Crystal	Space group	Case	Functional	Remark	Result
ordered Rb0.75K0.25Cl	Pm-3m, No. 221	-	r2SCAN+rVV10	-	ΔE_hull 11 meV atom⁻¹; cohesion energy 3.35 eV atom⁻¹; D_calc 2.67 g/cm^3
KSrSb	F-43m, No. 216	-	PET-OMat-S (machine-learned potential)	-	mean phonon thermal conductivity κph at a temperature of 300 K 2.555 W m-1 K-1; mean phonon thermal conductivity κph at 300 K, excluding phonon-isotope scattering 2.566 W m-1 K-1
Mg4P6ON12	I-43m, No. 217	electrons	r2SCAN + SOC	-	S at carrier concentration 1e+18 cm⁻³ and T = 600 K -522 uV/K; S at carrier concentration 1e+19 cm⁻³ and T = 600 K -326 uV/K; S at carrier concentration 1e+20 cm⁻³ and T = 600 K -147 uV/K; S at carrier concentration 1e+21 cm⁻³ and T = 600 K -41 uV/K
Ca2Zn6Sn	P-3m1, No. 164	-	r2SCAN	metallic, and in good metals electrons carry most of the heat	bulk-to-shear modulus ratio 3.22; longitudinal elastic wave velocity (vl) 3.86 km/s; transverse sound velocity 1.81 km/s; mean acoustic wave velocity 2.03 km/s; Debye temp. 225 K; lower limit of lattice thermal conductivity 0.58 W m-1 K-1
La2SnS5	Pbam, No. 55	electrons	r2SCAN + SOC	The undoped crystal's own electrons and holes change the coefficient by 10 μV/K or more up to 10¹⁹ per cm³ at 600 K and up to 10¹⁹ at 900 K, and the second set's often at heavier doping and lower temperature too. Those values hang on the gap, and on giving electrons and holes the same relaxation time. r2SCAN usually makes a gap too narrow. HSE06 gives these bands a gap of 0.60 eV	maximum S²σ/τ at 300 K 1.6 ×10¹⁰ W/(m K² s); maximum S²σ/τ at 600 K 4.9 ×10¹⁰ W/(m K² s); maximum S²σ/τ at 900 K 11 ×10¹⁰ W/(m K² s)
MgPtF6	C2/m, No. 12	-	r2SCAN+rVV10	-	ΔE_hull 51 meV atom⁻¹; cohesion energy 4.05 eV atom⁻¹; D_calc 5.68 g/cm^3; heat of formation with spin-orbit effects included -2.414 eV atom⁻¹
NaLaRu2O8	P1, No. 1	-	r2SCAN	-	principal component of the electric field gradient at the sodium site 0.63 ×10²¹ V/m²; η of the EFG at Na 0.22; Na quadrupolar coupling magnitude 1.58 MHz; max. NQR freq. (Na) 0.794 MHz; principal component of the electric field gradient at the lanthanum site 9.96 ×10²¹ V/m²; η of the EFG at La 0.32
AlPO4	I-4, No. 82	-	r2SCAN+rVV10	-	total magnetic moment per atom 0.0 μB/atom
BaGa2Se2S2	Cccm, No. 66	-	r2SCAN+rVV10 shifted to the HSE06 gap	-	long-wavelength refractive index 2.26; electronic dielectric constant 5.12; refractive index n (λ = 589 nm) 2.36; long-wavelength refractive-index anisotropy 0.177; birefringence at a wavelength of 589 nm 0.208; Abbe number (νd) 18
BeCN2	I-4m2, No. 119	point defect Mg_Be, assuming phase equilibrium with the bulk decomposition products	r2SCAN with HSE06 band edges	-	formation energy at the VBM for charge state 0 0.67 eV
SrBe3O4	P-62c, No. 190	-	r2SCAN	signs depend on the cell's orientation	ionic Pockels tensor component r11^ion 0.11 pm/V
amorphous As29Sb24Se47	-	-	a learned potential	-	mass density ρm 4.843 g/cm^3; atomic density 33.118 atoms/nm³; ⟨r⟩ 2.634
Y5Sc3Se8	R-3m, No. 166	-	r2SCAN	-	hyperbolic window width 0.00 eV; mean interband ε″ (800–2500 nm) 3.9
In5Sn	R32	neutral In vacancy (next to 10 In and 2 Sn), 24-atom cell, Sn-rich	MACE-MPA-0 (machine-learned potential)	-	formation energy E_f 0.3 eV
amorphous Sn37In27Si22Ga14 oxide	-	-	r2SCAN+rVV10	a learned potential made the glass; this method failed its lab check; its conductivities tend to be low	thermal conductivity (Allen-Feldman, 100 K) 0.394 W m-1 K-1; thermal conductivity (Allen-Feldman, 150 K) 0.515 W m-1 K-1; thermal conductivity (Allen-Feldman, 200 K) 0.596 W m-1 K-1; thermal conductivity (Allen-Feldman, 250 K) 0.652 W m-1 K-1; thermal conductivity (Allen-Feldman, 400 K) 0.740 W m-1 K-1; thermal conductivity (Allen-Feldman, 500 K) 0.767 W m-1 K-1
KC2O2N5	P-1, No. 2	-	r2SCAN	-	effective mass of electrons 23.00 m₀
AgIn2AsS2	I-4m2, No. 119	P = 2 GPa	SOGGA11	-	frequency of the lowest Γ-point optical mode (negative values denote imaginary frequencies) 36.68 cm⁻¹
D019 WIr3	P6_3/mmc, No. 194	point defect Ag_Ir, 1-in-18 replacement	r2SCAN	-	substitutional energy 2.3 eV
YZn11Al	C2/m, No. 12	(11-1)-oriented surface	r2SCAN	-	surface energy 1.0 J/m²
Ti4NiAg	P4/mmm	+1% biaxial strain in the (110) plane	HSE06	-	DOS near EF (about ±0.2 eV) 0.519 states/eV per atom; E(ε) − E(0) 1.753 meV atom⁻¹; direction-averaged in-plane stress σip (positive for tension) 1.602 GPa
C18H15Cl2NO3	P-1, No. 2	-	r2SCAN+rVV10	-	[110] hole mass 1.4 m₀; hole effective mass at 20° from [1−10] 28 m₀
Cu2AlBSe4	I-4, No. 82	holes	r2SCAN + SOC	-	S at carrier concentration 1e+18 cm⁻³ and T = 600 K 670 uV/K; S at carrier concentration 1e+19 cm⁻³ and T = 600 K 473 uV/K; S at carrier concentration 1e+20 cm⁻³ and T = 600 K 288 uV/K; S at carrier concentration 1e+21 cm⁻³ and T = 600 K 141 uV/K
Sr3P4(110) (Fdd2)/CrN(100) (Fm-3m)	-	-	r2SCAN+rVV10	-	work of separation 0.92 J/m²; shortest film–substrate distance 2.49 Å; interface dipole -0.70 eV
Ta4V9	R-3m, No. 166	-	r2SCAN	-	minimum V–V interatomic distance 2.37 Å; minimum tantalum–vanadium bond distance d_min 2.85 Å
TlSrVS4	P2_1/m, No. 11	-	r2SCAN+rVV10	-	hole effective mass along the b axis 0.46 m₀; hole effective mass at 11° from [10−1] 3.8 m₀; hole effective mass at 4° from [101] 5.4 m₀
MgInAlF6	P312	-	r2SCAN shifted to the HSE06 gap	-	E_onset (direct absorption, α = 1/μm) 5.12 eV; calculated absorption onset energy minus bandgap 0.18 eV; E_onset (direct absorption, α = 10/μm) 5.15 eV; α_direct at λ = 589 nm 0.00 per μm; maximum theoretical PV efficiency for a 0.5-micrometer-thick absorber (direct absorption only) 0.0 %
BaFeTeO6	P312, No. 149	-	r2SCAN+U and HSE06	-	max. longitudinal piezo coefficient e 0.52 C m⁻²; maximum d33 over all directions 8.4 pC/N; maximum piezoelectric strain constant in shear 19.3 pC/N; abs(dh) 0.0 pC/N; longitudinal piezoelectric g constant maximised over direction 57.3 mV m/N; highest electromechanical coupling constant K² (thickness mode) 1.1 %
Mg2CdO3	P-3m1, No. 164	point defect Mg_i	HSE06	further charges may be stable	transition level ε(+/2+) measured from the VBM 2.62 eV; transition level ε(+/2+) measured down from the CBM 1.03 eV; transition level ε(0/+) measured from the VBM 3.21 eV; transition level ε(0/+) measured down from the CBM 0.44 eV
Zr3Ir5	Cmmm, No. 65	-	r2SCAN	-	bulk modulus B0 236 GPa
CaZrO3(100) (Pnma)/BiFeO3(11-20) (R3c)	-	-	r2SCAN+rVV10	-	shortest film–substrate distance 2.00 Å
MgPd6Al8	R-3, No. 148	-	r2SCAN	-	bulk modulus B0 132 GPa
GaN(0001) covered by Zr3In	-	-	r2SCAN	-	energy per unit interface area -1.33 J/m²